We ran Eliashberg theory (on r2SCAN's linear response, with PBEsol's spin-orbit correction) on Ba7Bi3O2 (I4/mmm, tetragonal) and found that its Sommerfeld coefficient γ in r2SCAN, with any correction for spin-orbit coupling is 15.14 mJ/(mol K²), its superconducting temperature by anisotropic Eliashberg theory in r2SCAN, with any correction for spin-orbit coupling is 0.0 K, its electron-phonon coupling λ is 0.33, its superconducting temperature by isotropic Eliashberg theory is 0.0 K, its product of λ and the phonons' mean square energy in r2SCAN, with any correction for spin-orbit coupling is 45 meV² and its logarithmic mean energy of the phonons that couple in r2SCAN, with any correction for spin-orbit coupling is 7.9 meV.
We ran r2SCAN+rVV10 with HSE06 band edges on Mg (0001)/rhombohedral InSe (0001) (remark: this method failed a lab check: a barrier's change between two metals on one substrate) and found that its electron barrier is -0.304 eV and its hole barrier is 1.43 eV.
We ran r2SCAN+rVV10 on C25H25BrO5 (P1, triclinic) and found that its mean Bader basin volume (C) is 9.5 Å³, its mean Bader basin volume (H) is 6.6 Å³, its mean Bader basin volume (O) is 16.4 Å³ and its mean Bader basin volume (Br) is 36.6 Å³.
When Tb on the Ge site in Ge3 S2 Se1 (P2$_{1}$/m) (2e site at (0.12, 0.25, 0.15), most favorable growth conditions for the defect) is calculated with r2SCAN+rVV10 with HSE06 band edges, the formation energy with Fermi level in mid gap is 1.14 eV.
When Ho2Pd2Pb (P4/mbm, tetragonal) is calculated with r2SCAN, the mean Bader charge (Ho) is 1.59 e, the mean Bader charge (Pd) is -1.26 e and the mean Bader charge (Pb) is -0.65 e.
We ran r2SCAN+rVV10 on CaBi2Se4 (R-3m, rhombohedral) and found that its highest mode slope is 2.7 cm-1/GPa, its highest mode Gruneisen parameter is 0.40, its least Gruneisen parameter of modes from 50 cm-1 is 0.39 and its bulk modulus is 34 GPa.
We ran HSE06 on Si_i-Zn_Si in Si (remark: Zn_Si–Si_i(+1) has rearranged away from the named sites) and found that its binding energy (positive if they attract) (Zn_Si(-1) + Si_i(+2) → Zn_Si–Si_i(+1)) is 3.62 eV.
When CrReO4 (C2/m, monoclinic) is calculated with r2SCAN+U, the mean phonon frequency (Cr) is 325 cm-1, the mean phonon frequency (Re) is 199 cm-1 and the mean phonon frequency (O) is 498 cm-1.